murdochite-type Mg6MnO8
functional: r²SCAN+U
NN Mn–O separation: 1.91 angstrom
NN Mg–O separation: 2.09 angstrom

Bi2P4O13 (C2/c)
functional: DFT (r2SCAN)
frequency ω of the strongest infrared-active mode: 1137 cm⁻¹
band strength A of the most intense IR absorption: 4026 km/mol
ΣI_IR: 18376 km/mol
highest LO frequency of the IR-active modes: 1262 cm⁻¹

Ag3SiCl2F6 (C2/m)
functional: DFT (r2SCAN)
Cl magnetic moment: 0.12 μ_B

ScRhNiZn (F-43m)
functional: DFT-PBEsol
wavenumber of the lowest-lying optical phonon at the Brillouin zone centre (negative if imaginary): 162.7 cm⁻¹
λ_ep: 0.313
electron mean free path λ (300 K): 9.973 nm

Ca2Sc3Se6 (C2/m), lattice fixed to that of Ca2Sc3S6
functional: v2-sregTM
N(E) within ~0.4 eV of E_F: 0.270 states/eV per atom

MgZn2MnS4 (I-42m)
functional: DFT (r2SCAN)
Weiss temperature: -27 K

ZrMnNi (Imma)
functional: DFT (r2SCAN)
magnitude of C_Q(Mn): 18.4 MHz
highest nuclear quadrupole resonance frequency of manganese: 5.51 MHz
electric field gradient V_zz at Ni: -1.20 ×10²¹ V/m²
η_Q(Ni): 0.32
magnitude of C_Q(Ni): 4.71 MHz
highest nuclear quadrupole resonance frequency of nickel: 2.39 MHz

Pd6Pt3Cu (P2_1/m)
functional: DFT (r2SCAN)
K_0: 204 GPa